First-principles data

r2SCAN+U predicts that Mg1 Ni1 O7 P2 in C2, #5 has a ΔE_hull of 7 meV/atom and a theoretical density of 3.66 g/cm³.
r2SCAN+rVV10 predicts that Cl8 In1 Sc1 Sn2 in P-1, #2 has a ΔE_hull of 46 meV/atom, an E_coh per atom of 3.61 eV atom⁻¹, a theoretical density of 3.50 g/cm³ and an E_form (SOC) of -1.576 eV atom⁻¹.
r2SCAN+U gives Ca2FeTa2O8 in C2/c a ΔE_hull of 95 meV/atom, a theoretical density of 6.42 g/cm³ and an E_form (SOC) of -3.020 eV atom⁻¹.
r2SCAN+U predicts that Br8 Ce1 Na2 Pu1 in P2/m, #10 has a ΔE_hull of 29 meV/atom and a theoretical density of 4.28 g/cm³.
r2SCAN+rVV10 gives C4H11Br2N in Pnma a ΔE_hull of 135 meV/atom, an E_coh per atom of 3.77 eV atom⁻¹ and a theoretical density of 2.05 g/cm³.
r²SCAN predicts that Au1 O2 Zn1 in P-1, #2 has a ΔE_hull of 86 meV/atom, an E_coh per atom of 3.46 eV atom⁻¹, a theoretical density of 9.84 g/cm³ and an E_form (SOC) of -0.821 eV atom⁻¹.
r2SCAN+rVV10 gives Al2 Li1 Na1 Te4 in I-4, #82 a ΔE_hull of 21 meV/atom, an E_coh per atom of 3.33 eV atom⁻¹, a theoretical density of 3.88 g/cm³ and an E_form (SOC) of -0.790 eV atom⁻¹.
r2SCAN+rVV10 gives As1 Br6 K1 Tl2 in R-3, #148 a ΔE_hull of 46 meV/atom, an E_coh per atom of 2.69 eV atom⁻¹, a theoretical density of 4.88 g/cm³ and an E_form (SOC) of -0.895 eV atom⁻¹.
r2SCAN+U gives CoFe(PO4)F in Cc a ΔE_hull of 2 meV/atom and a theoretical density of 4.20 g/cm³.
r²SCAN predicts that Ba1 N2 in C2/c, #15 has a ΔE_hull of 0.0 meV/atom, an E_coh per atom of 4.55 eV atom⁻¹ and a theoretical density of 4.93 g/cm³.
r2SCAN+rVV10 predicts that Ac1 Pr2 Rb3 Te6 in C2/m, #12 (remark: 4f levels left out) has a ΔE_hull of 3 meV/atom, a theoretical density of 5.22 g/cm³ and an E_form (SOC) of -1.683 eV atom⁻¹.
r2SCAN+U+rVV10 gives Co3 Cr1 O8 in C2/m, #12 a ΔE_hull of 237 meV/atom and a theoretical density of 4.90 g/cm³.
r²SCAN predicts that O12 Rb2 Ru1 Ta3 in R-3m, #166 has a ΔE_hull of 45 meV/atom, an E_coh per atom of 6.03 eV atom⁻¹, a theoretical density of 5.99 g/cm³ and an E_form (SOC) of -2.378 eV atom⁻¹.
r2SCAN+rVV10 predicts that As1 Au1 Sr2 in R-3m, #166 has a ΔE_hull of 107 meV/atom, an E_coh per atom of 3.72 eV atom⁻¹, a theoretical density of 5.86 g/cm³ and an E_form (SOC) of -1.005 eV atom⁻¹.
r2SCAN+rVV10 predicts that F10 Nb1 Sb1 in P-1, #2 has a ΔE_hull of 0.0 meV/atom, an E_coh per atom of 4.44 eV atom⁻¹, a theoretical density of 3.95 g/cm³ and an E_form (SOC) of -2.902 eV atom⁻¹.
r²SCAN gives Np1 O12 Rb2 W3 in R-3m, #166 a ΔE_hull of 54 meV/atom, an E_coh per atom of 6.09 eV atom⁻¹, a theoretical density of 6.53 g/cm³ and an E_form (SOC) of -2.545 eV atom⁻¹.
r2SCAN+rVV10 predicts that C6H7N2NaO6 in P-1, #2 has a ΔE_hull of 170 meV/atom, an E_coh per atom of 4.85 eV atom⁻¹ and a theoretical density of 1.76 g/cm³.
r²SCAN gives Sr3GdRhO6 in R-3c a ΔE_hull of 0.0 meV/atom, an E_coh per atom of 5.68 eV atom⁻¹ and a theoretical density of 6.51 g/cm³.
r²SCAN predicts that F6 Pb1 Pt1 in R-3m, #166 has a ΔE_hull of 9 meV/atom, an E_coh per atom of 3.71 eV atom⁻¹, a theoretical density of 7.87 g/cm³ and an E_form (SOC) of -1.955 eV atom⁻¹. Experiment gives it a density of 7.98 g/cm³ (BaGeF6 type, powder).
r²SCAN predicts that B1 Gd1 O4 Sr1 in Pnma, #62 has a ΔE_hull of 0.0 meV/atom, an E_coh per atom of 6.64 eV atom⁻¹ and a theoretical density of 5.40 g/cm³.
r²SCAN gives Ho1 K3 O8 V2 in P-3m1, #164 (remark: 4f levels left out) a ΔE_hull of 0.0 meV/atom and a theoretical density of 3.75 g/cm³.
r2SCAN+rVV10 predicts that C9H18N2O4 in P21, #4 has a ΔE_hull of 107 meV/atom, an E_coh per atom of 4.42 eV atom⁻¹ and a theoretical density of 1.28 g/cm³.
r2SCAN+rVV10 predicts that Br8 Cd2 Tc1 in C2/m, #12 has a ΔE_hull of 22 meV/atom, an E_coh per atom of 2.73 eV atom⁻¹ and a theoretical density of 4.89 g/cm³.
r2SCAN+rVV10 predicts that As1 Ba1 Mg1 P1 Sr1 in Cmc21, #36 has a ΔE_hull of 3 meV/atom, an E_coh per atom of 3.79 eV atom⁻¹ and a theoretical density of 4.06 g/cm³.
r²SCAN predicts that Li2 Mn1 Np1 S4 in P2/m, #10 has a ΔE_hull of 12 meV/atom, an E_coh per atom of 4.37 eV atom⁻¹, a theoretical density of 4.71 g/cm³ and an E_form (SOC) of -1.551 eV atom⁻¹.
r2SCAN+U+rVV10 gives Co5 Ni1 O12 in P-1, #2 a ΔE_hull of 193 meV/atom and a theoretical density of 5.12 g/cm³.
r2SCAN+U predicts that Bi1 Co1 F6 Tl1 in P3, #143 has a ΔE_hull of 72 meV/atom, a theoretical density of 6.45 g/cm³ and an E_form (SOC) of -2.241 eV atom⁻¹.
r2SCAN+rVV10 predicts that 1T-ZrS2 in P-3m1, #164 has a ΔE_hull of 0.0 meV/atom, an E_coh per atom of 5.84 eV atom⁻¹ and a theoretical density of 3.76 g/cm³. In the lab, it shows a cohesive energy of 5.98 eV per atom (heats of formation) and a density of 3.81 g/cm³.
r2SCAN+rVV10 gives As2 K1 Se4 in P-1, #2 a ΔE_hull of 0.0 meV/atom, an E_coh per atom of 3.01 eV atom⁻¹ and a theoretical density of 4.48 g/cm³.
r2SCAN+U predicts that Al2 Cr1 O5 in C2/c, #15 has a ΔE_hull of 50 meV/atom and a theoretical density of 4.25 g/cm³.
r2SCAN+U gives CsRb2CrO4 in I-42m a ΔE_hull of 46 meV/atom and a theoretical density of 4.06 g/cm³.
r2SCAN+U gives K2 Mg1 O12 Pu3 in P-1, #2 a ΔE_hull of 111 meV/atom and a theoretical density of 5.53 g/cm³.